TlNpSe2Cl (space group P21/m, #11)
functional: r²SCAN+rVV10
E above hull: 64 meV/atom
cohesive energy (E_coh): 4.22 eV/atom
volumetric mass density: 6.78 g cm⁻³
energy of formation including the spin-orbit interaction: -1.385 eV/atom

Al5P3Se3 (space group Pmm2, #25)
functional: r2SCAN meta-GGA
E above hull: 5 meV/atom
cohesive energy (E_coh): 4.10 eV/atom
volumetric mass density: 3.11 g cm⁻³

K3Na3MnI8 (space group R-3m, #166)
functional: r²SCAN+U+rVV10
E above hull: 24 meV/atom
volumetric mass density: 3.59 g cm⁻³
energy of formation including the spin-orbit interaction: -1.397 eV/atom

BaAg2SnSeS3 (space group P1, #1)
functional: r²SCAN+rVV10
E above hull: 4 meV/atom
cohesive energy (E_coh): 3.91 eV/atom
volumetric mass density: 5.27 g cm⁻³
energy of formation including the spin-orbit interaction: -0.909 eV/atom

TaP4S6Cl5 (space group P-1, #2)
functional: r²SCAN+rVV10
E above hull: 3 meV/atom
cohesive energy (E_coh): 3.72 eV/atom
volumetric mass density: 2.83 g cm⁻³
energy of formation including the spin-orbit interaction: -0.750 eV/atom

BaCaLaBiO6 (space group P42/nnm, #134)
functional: r2SCAN meta-GGA
E above hull: 17 meV/atom
cohesive energy (E_coh): 5.34 eV/atom
volumetric mass density: 6.70 g cm⁻³
energy of formation including the spin-orbit interaction: -2.560 eV/atom

CsTl2In3F12 (space group R-3m)
functional: r2SCAN meta-GGA
E above hull: 19 meV/atom
cohesive energy (E_coh): 3.92 eV/atom
volumetric mass density: 5.24 g cm⁻³
energy of formation including the spin-orbit interaction: -2.643 eV/atom

Ce2O2S (space group P-3m1)
functional: r2SCAN meta-GGA
E above hull: 0.0 meV/atom
cohesive energy (E_coh): 6.70 eV/atom
volumetric mass density: 6.02 g cm⁻³
measured: density 6 g/cm³ (293 K)

Cu2HgGeSeS3 (space group Cm, #8)
functional: r2SCAN meta-GGA
E above hull: 24 meV/atom
cohesive energy (E_coh): 3.30 eV/atom
volumetric mass density: 5.78 g cm⁻³
energy of formation including the spin-orbit interaction: -0.358 eV/atom

SrSiN2 (space group Cmce)
functional: r2SCAN meta-GGA
E above hull: 0.0 meV/atom
cohesive energy (E_coh): 5.40 eV/atom
volumetric mass density: 4.35 g cm⁻³

AgAs15 (space group P-1, #2)
functional: r²SCAN+rVV10
E above hull: 24 meV/atom
cohesive energy (E_coh): 3.04 eV/atom
volumetric mass density: 5.28 g cm⁻³

BiBO3 (space group R3m, #160)
functional: r2SCAN meta-GGA
E above hull: 44 meV/atom
cohesive energy (E_coh): 5.34 eV/atom
volumetric mass density: 7.19 g cm⁻³
energy of formation including the spin-orbit interaction: -1.841 eV/atom

CeHg3Se2F6 (space group C2/m)
functional: r²SCAN+rVV10
E above hull: 6 meV/atom
cohesive energy (E_coh): 3.67 eV/atom
volumetric mass density: 7.76 g cm⁻³
energy of formation including the spin-orbit interaction: -2.225 eV/atom

CuZnGe2O6 (space group C2/c, #15)
functional: r2SCAN meta-GGA
E above hull: 54 meV/atom
cohesive energy (E_coh): 4.55 eV/atom
volumetric mass density: 5.52 g cm⁻³

Ag2AsS2 (space group Pc, #7)
functional: r2SCAN meta-GGA
E above hull: 0.0 meV/atom
cohesive energy (E_coh): 3.07 eV/atom
volumetric mass density: 5.48 g cm⁻³
measured: density 5.61 g/cm³ (dervillite)

C12H17KO (space group P21, #4)
functional: r²SCAN+rVV10
E above hull: 79 meV/atom
cohesive energy (E_coh): 4.62 eV/atom
volumetric mass density: 1.24 g cm⁻³